Calculated properties

* Ca5Ta4O15 (space group #165), hole transport: r²SCAN + spin-orbit coupling (remark: The holes are so heavy that they may hop rather than move in bands, which the calculation assumes) Seebeck coefficient at 900 K (doping 1e+18 per cm³) 887 μV/K, Seebeck coefficient at 900 K (doping 1e+19 per cm³) 689 μV/K, Seebeck coefficient at 900 K (doping 1e+20 per cm³) 491 μV/K, Seebeck coefficient at 900 K (doping 1e+21 per cm³) 293 μV/K
* K2P2S6 (space group #71), hole transport: HSE06 + spin-orbit coupling Seebeck coefficient at 900 K (doping 1e+18 per cm³) 725 μV/K, Seebeck coefficient at 900 K (doping 1e+19 per cm³) 527 μV/K, Seebeck coefficient at 900 K (doping 1e+20 per cm³) 329 μV/K, Seebeck coefficient at 900 K (doping 1e+21 per cm³) 141 μV/K
* SnICl (space group #62), hole transport: r²SCAN + spin-orbit coupling Seebeck coefficient at 900 K (doping 1e+18 per cm³) 779 μV/K, Seebeck coefficient at 900 K (doping 1e+19 per cm³) 581 μV/K, Seebeck coefficient at 900 K (doping 1e+20 per cm³) 382 μV/K, Seebeck coefficient at 900 K (doping 1e+21 per cm³) 184 μV/K
* Ag2HgSnTe2Se2 (space group #42), conduction electrons: r²SCAN + spin-orbit coupling (remark: The undoped crystal's own electrons and holes change the coefficient by 10 μV/K or more up to 10¹⁹ per cm³ at 300 K, up to 10¹⁹ at 600 K and up to 10²⁰ at 900 K, and the second set's often at heavier doping and lower temperature too. Those values hang on the overlap, and on giving electrons and holes the same relaxation time. r2SCAN can close a real gap. HSE06 gives these bands a gap of 0.12 eV) Seebeck coefficient at 900 K (doping 1e+18 per cm³) -40 μV/K, Seebeck coefficient at 900 K (doping 1e+19 per cm³) -54 μV/K, Seebeck coefficient at 900 K (doping 1e+20 per cm³) -110 μV/K
* BaAl2Te4 (space group #125), hole transport: HSE06 + spin-orbit coupling Seebeck coefficient at 900 K (doping 1e+18 per cm³) 666 μV/K, Seebeck coefficient at 900 K (doping 1e+19 per cm³) 468 μV/K, Seebeck coefficient at 900 K (doping 1e+20 per cm³) 275 μV/K, Seebeck coefficient at 900 K (doping 1e+21 per cm³) 97 μV/K
* half-Heusler YPdBi, hole transport: r²SCAN + spin-orbit coupling (remark: The undoped crystal's own electrons and holes change the coefficient by 10 μV/K or more up to 10¹⁹ per cm³ at 300 K, up to 10²⁰ at 600 K and up to 10²⁰ at 900 K, and the second set's often at heavier doping and lower temperature too. Those values, of which some even have their sign reversed, hang on the gap, and on giving electrons and holes the same relaxation time. HSE06 gives these bands a gap of 0.12 eV) Seebeck coefficient at 900 K (doping 1e+18 per cm³) -20 μV/K, Seebeck coefficient at 900 K (doping 1e+19 per cm³) -8 μV/K, Seebeck coefficient at 900 K (doping 1e+20 per cm³) 78 μV/K
* BaSrTi2N4 (space group #99), conduction electrons: r²SCAN + spin-orbit coupling (remark: The undoped crystal's own electrons and holes change the coefficient by 10 μV/K or more up to 10¹⁸ per cm³ at 900 K, and the second set's often at heavier doping and lower temperature too. Those values hang on the gap, and on giving electrons and holes the same relaxation time. r2SCAN usually makes a gap too narrow. HSE06 gives these bands a gap of 1.83 eV) Seebeck coefficient at 900 K (doping 1e+18 per cm³) -522 μV/K, Seebeck coefficient at 900 K (doping 1e+19 per cm³) -359 μV/K, Seebeck coefficient at 900 K (doping 1e+20 per cm³) -164 μV/K
* Li3SbO4 (space group #13), conduction electrons: HSE06 + spin-orbit coupling Seebeck coefficient at 900 K (doping 1e+18 per cm³) -566 μV/K, Seebeck coefficient at 900 K (doping 1e+19 per cm³) -369 μV/K, Seebeck coefficient at 900 K (doping 1e+20 per cm³) -183 μV/K
* K2PbBe2F8 (space group #166), hole transport: r²SCAN + spin-orbit coupling (remark: The holes are so heavy that they may hop rather than move in bands, which the calculation assumes) Seebeck coefficient at 900 K (doping 1e+18 per cm³) 831 μV/K, Seebeck coefficient at 900 K (doping 1e+19 per cm³) 632 μV/K, Seebeck coefficient at 900 K (doping 1e+20 per cm³) 433 μV/K, Seebeck coefficient at 900 K (doping 1e+21 per cm³) 231 μV/K
* SrSnO3 (space group #167), conduction electrons: r²SCAN + spin-orbit coupling Seebeck coefficient at 900 K (doping 1e+18 per cm³) -499 μV/K, Seebeck coefficient at 900 K (doping 1e+19 per cm³) -304 μV/K, Seebeck coefficient at 900 K (doping 1e+20 per cm³) -129 μV/K
* AgGaTeSe (space group Cc), electrons: r²SCAN + spin-orbit coupling (remark: The undoped crystal's own electrons and holes change the coefficient by 10 μV/K or more up to 10¹⁸ per cm³ at 900 K, and the second set's often at heavier doping and lower temperature too. Those values hang on the gap, and on giving electrons and holes the same relaxation time. r2SCAN usually makes a gap too narrow. HSE06 gives these bands a gap of 1.20 eV) Seebeck coefficient at 900 K (doping 1e+18 per cm³) -336 μV/K, Seebeck coefficient at 900 K (doping 1e+19 per cm³) -170 μV/K, Seebeck coefficient at 900 K (doping 1e+20 per cm³) -71 μV/K
* ZnZrO3 (space group #167), hole transport: r²SCAN + spin-orbit coupling Seebeck coefficient at 900 K (doping 1e+18 per cm³) 861 μV/K, Seebeck coefficient at 900 K (doping 1e+19 per cm³) 663 μV/K, Seebeck coefficient at 900 K (doping 1e+20 per cm³) 465 μV/K, Seebeck coefficient at 900 K (doping 1e+21 per cm³) 272 μV/K
* InAlS2 (space group #15), hole transport: r²SCAN + spin-orbit coupling (remark: The undoped crystal's own electrons and holes change the coefficient by 10 μV/K or more up to 10¹⁸ per cm³ at 600 K and up to 10¹⁹ at 900 K, and the second set's often at heavier doping and lower temperature too. Those values hang on the gap, and on giving electrons and holes the same relaxation time. r2SCAN usually makes a gap too narrow. HSE06 gives these bands a gap of 0.92 eV) Seebeck coefficient at 900 K (doping 1e+18 per cm³) 64 μV/K, Seebeck coefficient at 900 K (doping 1e+19 per cm³) 473 μV/K, Seebeck coefficient at 900 K (doping 1e+20 per cm³) 314 μV/K, Seebeck coefficient at 900 K (doping 1e+21 per cm³) 125 μV/K
* HfTiS4 (space group #12), hole transport: r²SCAN + spin-orbit coupling (remark: The undoped crystal's own electrons and holes change the coefficient by 10 μV/K or more up to 10¹⁸ per cm³ at 600 K and up to 10¹⁹ at 900 K, and the second set's often at heavier doping and lower temperature too. Those values hang on the gap, and on giving electrons and holes the same relaxation time. r2SCAN usually makes a gap too narrow. HSE06 gives these bands a gap of 1.09 eV) Seebeck coefficient at 900 K (doping 1e+18 per cm³) 97 μV/K, Seebeck coefficient at 900 K (doping 1e+19 per cm³) 232 μV/K, Seebeck coefficient at 900 K (doping 1e+20 per cm³) 305 μV/K, Seebeck coefficient at 900 K (doping 1e+21 per cm³) 134 μV/K
* Cu2CdSiSe4 (space group #31), conduction electrons: HSE06 + spin-orbit coupling Seebeck coefficient at 900 K (doping 1e+18 per cm³) -395 μV/K, Seebeck coefficient at 900 K (doping 1e+19 per cm³) -207 μV/K, Seebeck coefficient at 900 K (doping 1e+20 per cm³) -77 μV/K
* Na2SrP4O12 (space group #125), conduction electrons: HSE06 + spin-orbit coupling Seebeck coefficient at 900 K (doping 1e+18 per cm³) -550 μV/K, Seebeck coefficient at 900 K (doping 1e+19 per cm³) -353 μV/K, Seebeck coefficient at 900 K (doping 1e+20 per cm³) -170 μV/K